DFT results

Compound, Symmetry, Functional, Energy above hull [meV/atom], Cohesive energy [eV/atom], States at Fermi level [per eV per atom], Unenhanced Sommerfeld coefficient [mJ/(mol K²)], Density [g/cm³]
SrMg8Rh4, I4/mmm, r2SCAN, 63, 3.20, 0.45, 13.7, 4.70